{"compound": "K3TlTh2S6 (potassium thallium thorium sulfide)", "space_group": "C2/m", "method": "r²SCAN+rVV10", "calculated energy band gap [eV]": 1.76}
{"compound": "RbNi3(CO3)4", "space_group": "R32", "method": "HSE06 hybrid DFT", "calculated energy band gap [eV]": 0.00}
{"compound": "Y6Ag5Zn intermetallic", "space_group": "Cmmm", "method": "r2SCAN meta-GGA", "calculated energy band gap [eV]": 0.00}
{"compound": "Sr2GaSnN (strontium gallium tin nitride)", "space_group": "P21/m", "method": "r²SCAN+rVV10", "calculated energy band gap [eV]": 0.00}
{"compound": "PdPb3P4 (palladium lead phosphide)", "space_group": "I-42m", "method": "DFT (PBEsol)", "calculated energy band gap [eV]": 0.00}
{"compound": "LaYAu2Ge2 (lanthanum yttrium gold germanide)", "space_group": "P3m1", "method": "r2SCAN meta-GGA", "calculated energy band gap [eV]": 0.00}
{"compound": "FePt2Rh intermetallic", "space_group": "I-4m2", "system": "pressurized to 4 GPa", "method": "r2SCAN meta-GGA", "calculated energy band gap [eV]": 0.00}
{"compound": "RbTlTe2Se4", "space_group": "I-42m", "method": "HSE06 hybrid DFT", "calculated energy band gap [eV]": 0.00}
{"compound": "Y2Ir2Zn intermetallic", "space_group": "Immm", "method": "HSE06 hybrid DFT", "calculated energy band gap [eV]": 0.00}
{"compound": "hexagonal titanium diboride", "method": "MS1", "calculated energy band gap [eV]": 0.00, "measured": "band gap = 0 eV (a metal, no gap)"}
{"compound": "CuInS2", "space_group": "P3m1", "method": "LAK", "calculated energy band gap [eV]": 0.00, "measured": "CuInS2 (phase not stated): band gap = 1.45 eV (photocathode material)"}
{"compound": "C18H12N2O4", "space_group": "C2/c", "method": "r²SCAN+rVV10", "calculated energy band gap [eV]": 2.33}
{"compound": "BaPdGe3 (barium palladium germanide)", "space_group": "I4mm", "system": "uniaxial [110] strain of -2%", "method": "r2SCAN meta-GGA", "calculated energy band gap [eV]": 0.00}
{"compound": "Sr2CdSb2 (strontium cadmium antimonide)", "space_group": "Cmc21", "method": "r2SCAN meta-GGA", "calculated energy band gap [eV]": 1.05}
{"compound": "Cs2CaCd2S4 (cesium calcium cadmium sulfide)", "space_group": "C2/m", "system": "fixed Cs2CaCd2Se4 cell", "method": "HSE06 hybrid DFT", "calculated energy band gap [eV]": 2.80}
{"compound": "Ru4Al3In9", "space_group": "P1", "system": "+1.2% biaxial strain in the (001) plane", "method": "TPSSh", "calculated energy band gap [eV]": 0.29}